compound & space group & case & method & remark & result \\
\hline
K5PaTe5 & C2/m & - & r2SCAN+rVV10 & - & electrons per atom (filled shells, K 3p) 6.0; band centre from the valence band top (filled shells, K 3p) -13.55 eV; electrons per atom (filled shells, Pa 6d) 2.8; electrons per atom (filled shells, Pa 5f) 1.7; band centre from the valence band top (filled shells, Pa 5f) -0.62 eV; electrons per atom (filled shells, Te 5s) 1.7 \\
YMn2O6 & P-31m & - & PBEsol & - & lowest optical phonon at the zone centre (negative if imaginary) 158.5 cm⁻¹ \\
Rb2PbGeBr6 & P21/c & - & r2SCAN+rVV10 & - & energy above hull 27 meV/atom; cohesive energy 3.07 eV/atom; density 4.48 g/cm³; formation energy with spin-orbit coupling -1.271 eV/atom \\
C$_{10}$H$_{16}$Cl$_{4}$N$_{6}$Pd & P-1 & - & r2SCAN+rVV10 & - & elastic constant (C44) 8.2 GPa; elastic constant (C55) 6.3 GPa; elastic constant (C66) 7.7 GPa; elastic constant (C14) 5.8 GPa; elastic constant (C15) 1.7 GPa; elastic constant (C16) -3.6 GPa \\
ZrCo$_{5}$Ga$_{7}$ & Imm2 & - & r2SCAN & - & electrons per atom (filled shells, Ga 4p) 2.3; band centre from the Fermi level (filled shells, Ga 4p) -4.28 eV \\
Mg$_{2}$OSe & Pmmn & Mg vacancy (VMg), under growth conditions most conducive to the defect, on the 2a site at (0.25, 0.25, 0.17) & r2SCAN with HSE06 band edges & further charges may be stable & formation energy with Fermi level in mid gap -0.06 eV \\
Hf$_{3}$CBi & Cmcm & - & r2SCAN & - & states at Fermi level with spin-orbit coupling 0.41 per eV per atom \\
Ag2CdSiSe3S & Cm & interstitial H, in the growth that favours it most & r2SCAN+rVV10 with HSE06 band edges & - & formation energy with Fermi level at valence band top (charge +1) 0.70 eV; formation energy with Fermi level at valence band top (charge -1) 2.79 eV \\